Computed values

2H-LiS$_2$Ta by r2SCAN -> unit cell volume 125.2 Å³, number of formula units Z 2
Sr3Sc2HfO9 in P-3m1 by MACE-MPA-0 (machine-learned potential) -> unit cell volume 211.9 Å³, number of formula units Z 1
γ-CuTi by HSE06 -> unit cell volume (4 atoms) 56.99 Å³
CuInPdZr in F$\bar{4}$3m by r2SCAN -> unit cell volume (Z = 4) 274.3 Å³, volume per atom 17.14 Å³